Computed values

Compound; Symmetry; Theory; Remark; Highest zone-center phonon frequency [cm⁻¹]
orthorhombic Co5NiMoTi; #25; PET-OMat-S (machine-learned potential); without LO-TO splitting; 260
cubic Ni2LiSb; #225; DFT-PBEsol; without LO-TO splitting; 403